Simulation summary

YNi4In (Cmmm); r2SCAN meta-GGA; principal component of the electric field gradient at the yttrium site: 7.12 ×10²¹ V/m²; yttrium electric field gradient (EFG) asymmetry parameter: 0.77; principal component of the electric field gradient at the indium site: -13.2 ×10²¹ V/m²; indium electric field gradient (EFG) asymmetry parameter: 0.39; absolute value of the nuclear quadrupole coupling constant of indium: 247 MHz; highest-frequency In NQR line: 40.6 MHz